Gd3Ni2Rh2Si4 [Immm]
functional: r2SCAN meta-GGA
energy above the ground-state hull: 0.0 meV/atom
cohesive energy per atom: 5.60 eV/atom
DOS at the Fermi level: 0.45 per eV per atom
unrenormalised electronic heat capacity coefficient: 11.7 mJ/(mol K²)
crystal density: 7.84 g/cc

Cs2SnAs [Pbcm]
functional: r2SCAN+rVV10
energy above the ground-state hull: 0.0 meV/atom
cohesive energy per atom: 2.60 eV/atom
DOS at the Fermi level: 0.11 per eV per atom
unrenormalised electronic heat capacity coefficient: 1.08 mJ/(mol K²)
crystal density: 5.04 g/cc
energy of formation including the spin-orbit interaction: -0.575 eV/atom

A15 Nb3Si [Pm-3n]
functional: PBEsol+DMFT
Sommerfeld coefficient: 13.532 mJ/(mol K²)
measured: Sommerfeld coefficient = 24 mJ/(mol K²) (A15)

Eu6IO12 [R-3]
functional: r2SCAN meta-GGA
energy above the ground-state hull: 0.0 meV/atom
cohesive energy per atom: 5.21 eV/atom
DOS at the Fermi level: 0.56 per eV per atom
unrenormalised electronic heat capacity coefficient: 25.3 mJ/(mol K²)
crystal density: 7.32 g/cc
energy of formation including the spin-orbit interaction: -2.675 eV/atom

Ni4Pd2Pt [Cmmm]
functional: r2SCAN meta-GGA
energy above the ground-state hull: 81 meV/atom
cohesive energy per atom: 4.62 eV/atom
DOS at the Fermi level: 0.86 per eV per atom
unrenormalised electronic heat capacity coefficient: 14.14 mJ/(mol K²)
crystal density: 11.89 g/cc
energy of formation including the spin-orbit interaction: 0.024 eV/atom

In2USe3 [C2/m]
functional: r2SCAN+rVV10
energy above the ground-state hull: 110 meV/atom
cohesive energy per atom: 4.14 eV/atom
DOS at the Fermi level: 0.23 per eV per atom
unrenormalised electronic heat capacity coefficient: 3.18 mJ/(mol K²)
crystal density: 6.71 g/cc
energy of formation including the spin-orbit interaction: -0.902 eV/atom

YAl4 [Imma]
functional: r2SCAN meta-GGA
energy above the ground-state hull: 17 meV/atom
cohesive energy per atom: 4.06 eV/atom
DOS at the Fermi level: 0.26 per eV per atom
unrenormalised electronic heat capacity coefficient: 3.10 mJ/(mol K²)
crystal density: 3.47 g/cc

Sc6IrAl3 [P21/m]
functional: r2SCAN meta-GGA
energy above the ground-state hull: 47 meV/atom
cohesive energy per atom: 4.74 eV/atom
DOS at the Fermi level: 0.59 per eV per atom
unrenormalised electronic heat capacity coefficient: 13.9 mJ/(mol K²)
crystal density: 4.56 g/cc
energy of formation including the spin-orbit interaction: -0.529 eV/atom